First-principles data

monoclinic FFeO4Te [C2/c, no. 15] by GGA-PBEsol (remark: not the ground state) -> unit cell volume (28 atoms) 397.1 Å³
orthorhombic CoMo2Ni [Pmmm, no. 47] by GGA-PBEsol -> unit cell volume 50.44 Å³, number of atoms in the cell 4
tetragonal Cl5Cs2Ni [P4/mmm, no. 123] by r2SCANh -> unit cell volume (Z = 1) 260.2 Å³
h-YMO [P63cm, no. 185] by RPBE -> unit cell volume 387.6 Å³, number of atoms in the cell 30, volume per atom 12.92 Å³
LaIn3 [Pm-3m] by optB88-vdW -> unit cell volume (Z = 1) 109.7 Å³
orthorhombic IrPd2Te2 [Ibam, no. 72] by r²SCAN -> unit cell volume 393.4 Å³, number of atoms in the cell 20
TiGe [P63/mmc] by PET-OMat-S (machine-learned potential) -> unit cell volume 87.26 Å³, number of formula units Z 2
tetragonal AlCu4 [I4/m, no. 87] by PET-OMat-S (machine-learned potential) -> unit cell volume 122.4 Å³, number of formula units Z 2, volume per atom 12.24 Å³
orthorhombic CrO4Pd [Cmmm, no. 65] by r²SCAN -> unit cell volume (12 atoms) 119.5 Å³
Ta6RhGa [Pm-3] by r²SCAN -> unit cell volume 136.5 Å³, number of atoms in the cell 8
monoclinic Cd7ClHOS6Se2Zn2 [P21/m, no. 11] by HSE06+D3 -> unit cell volume 898.0 Å³, number of formula units Z 2
monoclinic AlGaIn2O6 [Cm, no. 8] by LDA -> unit cell volume 219.3 Å³, number of formula units Z 2
triclinic HKP [P1, no. 1] by GGA-PBEsol -> unit cell volume 143.6 Å³, number of formula units Z 2
hexagonal O7ThV2 [P63/mmc, no. 194] by r2SCAN+U -> unit cell volume 459.8 Å³, number of formula units Z 2
tetragonal BiCa2K2Sb [P4mm, no. 99] by rev-vdW-DF2 -> unit cell volume (6 atoms) 238.9 Å³, volume per atom 39.81 Å³
rhombohedral B4CCl6O [R3m, no. 160] by PET-OMAD-S+D3(BJ) (machine-learned potential) -> unit cell volume (hexagonal axes) 741.6 Å³, number of atoms in the cell 36, volume per atom 20.60 Å³
monoclinic N5Sc3Ti3 [P21/c, no. 14] by r²SCAN -> unit cell volume (44 atoms) 499.8 Å³, volume per atom 11.36 Å³
Sc3Fe2Co6Ni [R-3m] by r²SCAN (remark: doubtful) -> unit cell volume (hexagonal axes) 483.8 Å³, number of atoms in the cell 36
orthorhombic Hg2MgTe3 [Imm2, no. 44] by GGA-PBEsol -> unit cell volume 410.2 Å³, number of atoms in the cell 12
orthorhombic BiCu [Pmma, no. 51] by vdW-DF-cx -> unit cell volume 169.9 Å³, number of atoms in the cell 8
Sc3Fe2Si3 [Cmcm] by GGA-PBEsol -> unit cell volume 489.0 Å³, number of atoms in the cell 32, volume per atom 15.28 Å³
orthorhombic AlBa2O5Y [Imma, no. 74] by MACE-MPA-0 (machine-learned potential) -> unit cell volume 602.1 Å³, number of atoms in the cell 36, volume per atom 16.73 Å³
MnS2 [P-3m1] by LDA -> unit cell volume 44.74 Å³, number of atoms in the cell 3
CuBaH3 [Pm-3m] by LDA -> unit cell volume (5 atoms) 55.63 Å³, volume per atom 11.13 Å³